Calculated properties

Calculations on rubidium manganese iodide (Rb2MnI6) (Fm-3m) with r2SCAN+U+rVV10 yield a distance between the nearest manganese and iodine atoms of 2.76 Å and a distance between the nearest rubidium and iodine atoms of 3.95 Å. Calculations on cesium barium molybdenum fluoride (CsBa2MoF8) (P2/m) with r2SCAN+U yield a distance between the nearest molybdenum and fluorine atoms of 2.07 Å, a distance between the nearest barium and fluorine atoms of 2.56 Å and a distance between the nearest cesium and fluorine atoms of 2.80 Å. With DFT (r2SCAN), we obtain for scandium silver nitride (Sc3AgN) (P4/mbm) a distance between the nearest scandium and nitrogen atoms of 2.21 Å and a distance between the nearest scandium and silver atoms of 2.96 Å. With DFT (r2SCAN), we obtain for rubidium palladium fluoride (RbPd2F5) (Imma) a distance between the nearest palladium and fluorine atoms of 1.97 Å and a distance between the nearest rubidium and fluorine atoms of 2.90 Å. Calculations on intermetallic TiPd3Cu (Cmcm) with DFT (r2SCAN) yield a distance between the nearest titanium and palladium atoms of 2.59 Å and a distance between the nearest palladium and copper atoms of 2.62 Å. Calculations on intermetallic SrCa2Ga2 (C2/m) with DFT (r2SCAN) yield a dNN(Ga–Ga) of 2.68 Å, a distance between the nearest calcium and gallium atoms of 3.03 Å and a distance between the nearest strontium and gallium atoms of 3.47 Å. With r2SCAN+rVV10, we obtain for Na3TlAt4 (Cmmm) a distance between the nearest sodium and astatine atoms of 3.26 Å and a distance between the nearest thallium and astatine atoms of 3.47 Å. With DFT (r2SCAN), we obtain for Ca2Pt (Fm-3m) a distance between the nearest calcium and platinum atoms of 3.00 Å. Calculations on intermetallic Ta2Fe3Al (P6_3/mmc) with DFT (r2SCAN) yield a dNN(Fe–Fe) of 2.35 Å, a distance between the nearest iron and aluminum atoms of 2.48 Å and a distance between the nearest tantalum and aluminum atoms of 2.85 Å. Calculations on CsH2PO3 (P2_1/c) with DFT (r2SCAN) yield a distance between the nearest hydrogen and oxygen atoms of 1.00 Å, a distance between the nearest hydrogen and phosphorus atoms of 1.41 Å, a distance between the nearest phosphorus and oxygen atoms of 1.50 Å and a distance between the nearest cesium and oxygen atoms of 3.04 Å. With r2SCAN+U, we obtain for CuCrAsO6 (P4_2nm) a distance between the nearest arsenic and oxygen atoms of 1.83 Å, a distance between the nearest chromium and oxygen atoms of 1.89 Å and a distance between the nearest copper and oxygen atoms of 1.94 Å. With DFT (r2SCAN), we obtain for intermetallic MgAu2In (Pmmn) a distance between the nearest magnesium and gold atoms of 2.87 Å and a distance between the nearest gold and indium atoms of 2.90 Å. Calculations on IrSbTe (Pca2_1) with DFT (r2SCAN) yield a distance between the nearest iridium and antimony atoms of 2.65 Å and a distance between the nearest iridium and tellurium atoms of 2.69 Å. Calculations on yttrium platinum copper silicide (YPtCuSi2) (P4/nmm) with DFT (r2SCAN) yield a distance between the nearest copper and silicon atoms of 2.41 Å, a distance between the nearest platinum and silicon atoms of 2.41 Å and a distance between the nearest yttrium and silicon atoms of 3.07 Å. Calculations on zirconium niobium boride (ZrNbB2) (Amm2) with DFT (r2SCAN) yield a dNN(B–B) of 1.86 Å, a distance between the nearest niobium and boron atoms of 2.41 Å and a distance between the nearest zirconium and boron atoms of 2.51 Å. With DFT (r2SCAN), we obtain for rubidium technetium oxide (Rb2TcO4) (Pnma) a distance between the nearest technetium and oxygen atoms of 1.76 Å and a distance between the nearest rubidium and oxygen atoms of 2.76 Å.